When C on O's site in 2H-CuScO2 (P63/mmc) (in the growth that favours it most) is calculated with r2SCAN with HSE06 band edges (remark: further charges may be stable), the defect formation energy ΔHD,q (q = 0, EF = EV) is 7.45 eV, the defect formation energy ΔHD,q (q = -1, EF = EV) is 9.20 eV and the defect formation energy ΔHD,q (q = -2, EF = EV) is 11.54 eV.
When tetragonal InZnAu4Sr (I-4m2) is calculated with DFT-PBEsol, the ΔEf is -0.44 eV/atom.
We ran DFT-r2SCAN on rhombohedral Al3NiHf2 (R-3m) and found that its K0 is 141 GPa.
We ran r2SCAN+rVV10 on β-hafnium nitride bromide and found that its mean Bader atomic volume of hafnium is 11.2 Å³, its mean Bader atomic volume of nitrogen is 13.1 Å³ and its mean Bader atomic volume of bromine is 30.7 Å³.
We ran DFT-r2SCAN on hexagonal In3Ca (P6_3/mmc) and found that its R at λ = 450 nm is 73 %, its R at λ = 550 nm is 79 %, its R at λ = 633 nm is 81 % and its R at λ = 650 nm is 81 %.
We ran r2SCAN with HSE06 band edges on Al on Si's site in Cu2HgSiTe2S2 (C2) and found that its charge-state transition level (-1/0) referenced to the VBM is 0.02 eV and its charge-state transition level (-1/0) under the CBM is 0.99 eV.
We ran DFT-r2SCAN on α-Ce (Fm-3m) and found that its unscreened intraband plasma energy is 4.78 eV, its energy of the lowest-lying plasmon is 10.83 eV, its quasi-static Q_LSPR (−ε1/ε2) at 633 nm is 0.33, its solar absorptivity of the opaque material is 26 %, its visible light transmission (VLT) through a 10 nm film is 8 % and its mean imaginary part of the interband dielectric function from 800 to 2500 nm is 95.
We ran DFT-r2SCAN on the (001) surface of Er-124 (Cu4ErBa2O8) (outermost layer Ba2ErO2, subsurface Cu4O6) and found that its work function Φ is 1.54 eV.
We ran PET-OMAD-S (machine-learned potential) on Cr3Si-type OsNb3 and found that its Voigt–Reuss–Hill shear modulus is 92.00 GPa, its Young's modulus (Voigt–Reuss–Hill average) is 240.7 GPa, its elastic stiffness constant C11 is 363.4 GPa, its elastic stiffness constant C12 is 131.8 GPa, its elastic stiffness constant C44 is 78.85 GPa and its Poisson's ratio νH in the Hill approximation is 0.308.
When orthorhombic Au6Pd6La (Immm) is calculated with DFT-r2SCAN, the volume is 17.9 A^3/atom.
We ran DFT-r2SCAN on Fe6O (P-31m) and found that its theoretical bandgap is 0.00 eV.
When a neutral Zr vacancy in Zr3N4 (Pnma) (site 4c at 0.23 0.25 0.85, Zr-rich) is calculated with DFT-r2SCAN, the change in net magnetisation is 0.0 Bohr magnetons.
We ran DFT-PBEsol on rock salt zirconium nitride (-1.6% equibiaxial strain in (111)) (remark: doubtful) and found that its strain energy per atom is 7.865 meV atom⁻¹.
We ran DFT-HSE06 on tetragonal NiCoScGe2 (I-4m2) and found that its N(E) within ~0.4 eV of EF is 0.319 states/eV per atom, its DOS spin polarization near EF is 5.97 % and its maximum site-projected spin moment is 1.623 Bohr magnetons.
We ran r2SCAN+rVV10 on hexagonal Bi3In3Y10 (P-62m) and found that its D_calc is 6.68 g/cc, its formation energy with respect to competing phases is -26 meV atom⁻¹, its cohesive energy is 4.44 eV/atom and its density of states at the Fermi energy is 0.42 per eV per atom.
We ran DFT-HSE06 on the Nb(3d5/2) photoemission peak of cubic lithium orthoniobate (Li3NbO4) (I-43m) and found that its binding energy relative to the valence band maximum is 202.68 eV.